PdCu2H2 in I4/mmm by r2SCAN -> unit cell volume (Z = 2) 88.70 Å³
CaCu2S2 in P-3m1 by r²SCAN+D4 -> unit cell volume (Z = 1) 84.37 Å³
strontium hafnate in Pnma by r2SCAN -> unit cell volume (Z = 4) 273.0 Å³
sulphur in Pm-3m by PBE -> unit cell volume 17.14 Å³, number of atoms in the cell 1, volume per atom 17.14 Å³
CsReH7 in P4/mmm by r2SCAN -> unit cell volume 248.6 Å³, number of formula units Z 2
Ho5S7 in C2/m by PBEsol -> unit cell volume (24 atoms) 519.6 Å³
In4NSb3 in P3m1 by HSE12+SOC -> unit cell volume (8 atoms) 236.6 Å³, volume per atom 29.57 Å³
zirconium monochloride in P6_3mc by PBE+D3(BJ) -> unit cell volume 80.44 Å³, number of formula units Z 2
PSe2 in C2 by HSE06+D3(BJ) -> unit cell volume 576.4 Å³, number of atoms in the cell 24
SrSnS2 in P4/mmm by r²SCAN+rVV10 -> unit cell volume 103.0 Å³, number of atoms in the cell 4
Y4AgGa in P4/mmm by MACE-MPA-0 (machine-learned potential) -> unit cell volume 163.2 Å³, number of formula units Z 1
Ti3Si5 in P-62m by HSE06 -> unit cell volume (8 atoms) 112.5 Å³, volume per atom 14.06 Å³